Li$_2$EuNb$_2$O$_7$ in No. 139
functional: r2SCAN
remark: the magnetic order is undecided
total magnetic moment: 6.78 μB per formula unit